We ran r²SCAN+U on monoclinic C2NiO6Rb (C2/c) and found that its electrons per atom (filled shells, O 2p) is 4.8 and its band centre from the Fermi level (filled shells, O 2p) is -3.45 eV.

When trigonal Cl6IrNi (P-31c) is calculated with r²SCAN+U+rVV10, the electrons per atom (filled shells, Ni 3d) is 8.3, the band centre from the Fermi level (filled shells, Ni 3d) is -3.72 eV, the electrons per atom (filled shells, Ir 5d) is 7.1, the band centre from the Fermi level (filled shells, Ir 5d) is -3.04 eV, the electrons per atom (filled shells, Cl 3p) is 5.3 and the band centre from the Fermi level (filled shells, Cl 3p) is -3.00 eV.

When tetragonal Pt3RhSc2Si4 (P-4m2) is calculated with r2SCAN meta-GGA, the electrons per atom (filled shells, Si 3p) is 2.9 and the band centre from the Fermi level (filled shells, Si 3p) is -4.52 eV.

When orthorhombic C5H4O2 (Pna21) is calculated with r²SCAN+rVV10, the electrons per atom (filled shells, C 2p) is 2.7, the band centre from the valence band top (filled shells, C 2p) is -5.07 eV, the electrons per atom (filled shells, H 1s) is 0.7, the band centre from the valence band top (filled shells, H 1s) is -5.91 eV, the electrons per atom (filled shells, O 2p) is 4.5 and the band centre from the valence band top (filled shells, O 2p) is -4.02 eV.

When monoclinic Mg2As2O7·2H2O (P21/c) is calculated with r2SCAN meta-GGA, the electrons per atom (filled shells, H 1s) is 0.4, the band centre from the valence band top (filled shells, H 1s) is -6.34 eV, the electrons per atom (filled shells, As 4s) is 0.5, the band centre from the valence band top (filled shells, As 4s) is -8.25 eV, the electrons per atom (filled shells, As 4p) is 1.2 and the band centre from the valence band top (filled shells, As 4p) is -4.38 eV.

We ran r2SCAN meta-GGA on orthorhombic CdCsF6In (Imma) and found that its electrons per atom (filled shells, In 5p) is 0.5, its band centre from the valence band top (filled shells, In 5p) is -3.40 eV, its electrons per atom (filled shells, F 2p) is 5.7 and its band centre from the valence band top (filled shells, F 2p) is -2.18 eV.

When tetragonal Cu10S13Sb4Zn2 (I-42m) is calculated with r2SCAN meta-GGA, the electrons per atom (filled shells, Cu 3d) is 9.7, the band centre from the valence band top (filled shells, Cu 3d) is -1.96 eV, the electrons per atom (filled shells, Zn 3d) is 10, the band centre from the valence band top (filled shells, Zn 3d) is -7.97 eV, the electrons per atom (filled shells, Sb 5s) is 1.8 and the band centre from the valence band top (filled shells, Sb 5s) is -9.32 eV.

We ran r2SCAN meta-GGA on trigonal As2O6Pb (P-31m) and found that its electrons per atom (filled shells, Pb 6s) is 1.9, its band centre from the valence band top (filled shells, Pb 6s) is -5.20 eV, its electrons per atom (filled shells, Pb 6p) is 0.8, its band centre from the valence band top (filled shells, Pb 6p) is -3.86 eV, its electrons per atom (filled shells, As 4s) is 0.7 and its band centre from the valence band top (filled shells, As 4s) is -10.34 eV.

When Y3Pd12Al (P4/mmm) is calculated with r2SCAN meta-GGA, the electrons per atom (filled shells, Y 4d) is 2.0, the band centre from the Fermi level (filled shells, Y 4d) is -2.77 eV, the electrons per atom (filled shells, Pd 4d) is 9.3, the band centre from the Fermi level (filled shells, Pd 4d) is -2.63 eV, the electrons per atom (filled shells, Al 3p) is 1.8 and the band centre from the Fermi level (filled shells, Al 3p) is -3.95 eV.

We ran r2SCAN meta-GGA on hexagonal As2GaHf6 (P-62m) and found that its electrons per atom (filled shells, Hf 5d) is 3.1, its band centre from the Fermi level (filled shells, Hf 5d) is -2.07 eV, its electrons per atom (filled shells, Ga 4s) is 1.0, its band centre from the Fermi level (filled shells, Ga 4s) is -7.31 eV, its electrons per atom (filled shells, Ga 4p) is 2.5 and its band centre from the Fermi level (filled shells, Ga 4p) is -2.70 eV.

When orthorhombic AgCa3Sn (Cmcm) is calculated with r2SCAN meta-GGA, the electrons per atom (filled shells, Ag 4d) is 9.9, the band centre from the Fermi level (filled shells, Ag 4d) is -4.71 eV, the electrons per atom (filled shells, Sn 5s) is 1.7, the band centre from the Fermi level (filled shells, Sn 5s) is -7.09 eV, the electrons per atom (filled shells, Sn 5p) is 4.3 and the band centre from the Fermi level (filled shells, Sn 5p) is -1.59 eV.

We ran r²SCAN+rVV10 on Ti2PdBi (P-3m1) and found that its electrons per atom (filled shells, Bi 6p) is 3.5 and its band centre from the Fermi level (filled shells, Bi 6p) is -2.39 eV.